- InSbS (C2/m): a photodiode's simulation (drift-diffusion, with HSE06's gap and carriers and r2SCAN+rVV10's spectrum) (remark: for evenly absorbed light, since the calculation absorbs none) photodetector bandwidth 4.45 GHz, saturation current density J$_{sat}$ 612.5 A/cm²